Simulation summary

According to DFT-r2SCAN, La₃YO₆ in R3̄ has a density of 5.71 g/cm³, an energy above competing phases of 4 meV/atom and a cohesive energy of 7.02 eV/atom.

At the DFT-r2SCAN level, Ca₈IrPt₂ in Cm shows a states at Fermi level with spin-orbit coupling of 0.43 per eV per atom and a cohesive energy with spin-orbit coupling of 3.51 eV/atom.

At the DFT-r2SCAN level, η-Ti₄Zn₂N shows a mean Bader basin volume (Ti) of 11.7 Å³, a mean Bader basin volume (Zn) of 18.9 Å³ and a mean Bader basin volume (N) of 12.0 Å³.

According to r2SCAN+rVV10, Rb2Ag2ThSe4 in C2/m has a volume of 28.6 Å³ per atom.

According to DFT-r2SCAN, Ba₂CuGe₃ in Fmmm has an electrons per atom (filled shells, Ge 4p) of 3.4 and a band centre from the Fermi level (filled shells, Ge 4p) of -2.43 eV.

According to DFT-r2SCAN, a (010)-oriented Zr₃GaN surface in Cmcm (outermost layer a half-occupied layer of Ga, subsurface 2 Zr) has a surface energy of 2.13 J/m².

According to DFT-r2SCAN, CuGaOS in P2₁/c has a quadrupole coupling size (Ga) of 30.8 MHz, a highest NQR line (Ga) of 16.3 MHz, a field gradient Vzz (O) of -8.76 ×10²¹ V/m², a field gradient's asymmetry (O) of 0.25, a quadrupole coupling size (O) of 5.42 MHz and a highest NQR line (O) of 1.61 MHz.

According to r2SCAN+rVV10, LiCuGa₂Te₄ in I4̄ has a density of 5.33 g/cm³, an energy above competing phases of 10 meV/atom and a cohesive energy of 3.22 eV/atom.